NiLaIO₆ in P312, trigonal (600 K) was studied in r2SCAN, where its lattice thermal conductivity equals 3.1 W/(m K), its isotopically pure lattice thermal conductivity equals 3.2 W/(m K), its lattice thermal conductivity in 100 nm grains equals 2.6 W/(m K), its lattice thermal diffusivity equals 1.1 mm²/s, its isochoric heat capacity equals 2.85 MJ/(m³ K) and its heat capacity weighted anharmonic linewidth percent of frequency equals 3.0. Within r2SCAN+rVV10, PbFCl-type barium hydride bromide (300 K) is found to have a lattice thermal conductivity (a) of 4.0 W/(m K), a lattice thermal conductivity (b) of 4.0 W/(m K) and a lattice thermal conductivity (c) of 2.7 W/(m K). Within r2SCAN, IrMg₂BiO₈ in Cmmm, orthorhombic (300 K) is found to have a lattice thermal conductivity of 13 W/(m K), an isotopically pure lattice thermal conductivity of 13 W/(m K), a lattice thermal conductivity in 100 nm grains of 7.5 W/(m K), a lattice thermal diffusivity of 4.8 mm²/s, an isochoric heat capacity of 2.67 MJ/(m³ K) and a heat capacity weighted anharmonic linewidth percent of frequency of 1.5. LaAlB₂O₆ in R-3, rhombohedral (300 K) was studied in r2SCAN, where its lattice thermal conductivity (a) equals 6.3 W/(m K), its lattice thermal conductivity (b) equals 6.3 W/(m K) and its lattice thermal conductivity (c) equals 3.8 W/(m K). Within r2SCAN+U, SnMnBi₂O₆ in R3, rhombohedral (300 K) is found to have a lattice thermal conductivity of 2.9 W/(m K), an isotopically pure lattice thermal conductivity of 2.9 W/(m K), a lattice thermal conductivity in 100 nm grains of 2.1 W/(m K), a lattice thermal diffusivity of 1.2 mm²/s, an isochoric heat capacity of 2.47 MJ/(m³ K) and a heat capacity weighted anharmonic linewidth percent of frequency of 4.8. Within r2SCAN+rVV10, Mg₄RbSb₃ in P4/mmm, tetragonal (300 K) is found to have a lattice thermal conductivity of 1.9 W/(m K), an isotopically pure lattice thermal conductivity of 2.0 W/(m K), a lattice thermal conductivity in 100 nm grains of 1.5 W/(m K), a lattice thermal diffusivity of 1.5 mm²/s, an isochoric heat capacity of 1.28 MJ/(m³ K) and a heat capacity weighted anharmonic linewidth percent of frequency of 2.1. Within r2SCAN, In₂SrN₂ in P6₃/mmc, hexagonal (300 K) is found to have a lattice thermal conductivity of 15 W/(m K), an isotopically pure lattice thermal conductivity of 15 W/(m K), a lattice thermal conductivity in 100 nm grains of 8.8 W/(m K), a lattice thermal diffusivity of 7.3 mm²/s, an isochoric heat capacity of 2.03 MJ/(m³ K) and a heat capacity weighted anharmonic linewidth percent of frequency of 1.7. Within r2SCAN+rVV10, SrMgBiF in P4/nmm (at 300 K) is found to have a lattice thermal conductivity of 2.8 W/(m K), an isotopically pure lattice thermal conductivity of 2.9 W/(m K), a lattice thermal conductivity in 100 nm grains of 2.1 W/(m K), a lattice thermal diffusivity of 1.7 mm²/s, an isochoric heat capacity of 1.63 MJ/(m³ K) and a heat capacity weighted anharmonic linewidth percent of frequency of 2.4. Within r2SCAN+U, SrVO₅P in C2/c, monoclinic (300 K) is found to have a lattice thermal conductivity of 3.8 W/(m K), an isotopically pure lattice thermal conductivity of 3.8 W/(m K), a lattice thermal conductivity in 100 nm grains of 3.1 W/(m K), a lattice thermal diffusivity of 1.6 mm²/s, an isochoric heat capacity of 2.39 MJ/(m³ K) and a heat capacity weighted anharmonic linewidth percent of frequency of 2.2. IrGaYO₆ in P-31c, trigonal (600 K) was studied in r2SCAN, where its lattice thermal conductivity (a) equals 3.8 W/(m K), its lattice thermal conductivity (b) equals 3.8 W/(m K) and its lattice thermal conductivity (c) equals 3.1 W/(m K). Within r2SCAN+rVV10, Al₂Se₂S in Imm2, orthorhombic (600 K) is found to have a lattice thermal conductivity of 5.9 W/(m K), an isotopically pure lattice thermal conductivity of 6.0 W/(m K), a lattice thermal conductivity in 100 nm grains of 4.1 W/(m K), a lattice thermal diffusivity of 3.5 mm²/s, an isochoric heat capacity of 1.68 MJ/(m³ K) and a heat capacity weighted anharmonic linewidth percent of frequency of 2.0. LiSrN in P42/mmc (at 300 K) was studied in r2SCAN, where its lattice thermal conductivity (a) equals 14 W/(m K), its lattice thermal conductivity (b) equals 14 W/(m K) and its lattice thermal conductivity (c) equals 8.0 W/(m K). ordered Sn₀.₅Ge₀.₂₅Si₀.₂₅ in I-42d, tetragonal (300 K) was studied in r2SCAN, where its lattice thermal conductivity (a) equals 59 W/(m K), its lattice thermal conductivity (b) equals 59 W/(m K) and its lattice thermal conductivity (c) equals 57 W/(m K). cubic spinel cadmium chromite (600 K) was studied in r2SCAN+U, where its lattice thermal conductivity equals 9.9 W/(m K), its isotopically pure lattice thermal conductivity equals 10 W/(m K), its lattice thermal conductivity in 100 nm grains equals 7.0 W/(m K), its lattice thermal diffusivity equals 3.0 mm²/s, its isochoric heat capacity equals 3.33 MJ/(m³ K) and its heat capacity weighted anharmonic linewidth percent of frequency equals 1.6. RuMgLa₂O₆ in R-3, rhombohedral (300 K) was studied in r2SCAN, where its lattice thermal conductivity (a) equals 2.6 W/(m K), its lattice thermal conductivity (b) equals 2.6 W/(m K) and its lattice thermal conductivity (c) equals 3.0 W/(m K). Fe₂CsSe₃ in Cmcm, orthorhombic (300 K) was studied in r2SCAN+rVV10, where its lattice thermal conductivity (a) equals 0.74 W/(m K), its lattice thermal conductivity (b) equals 0.49 W/(m K) and its lattice thermal conductivity (c) equals 2.8 W/(m K).